Computed values

## ScAgSe2 in P3m1
HSE06 hybrid DFT results
calculated band gap: 2.1 eV

## S2Sc3Se2 in C2/m
vdW-DF-C09 results
calculated band gap: 0.0 eV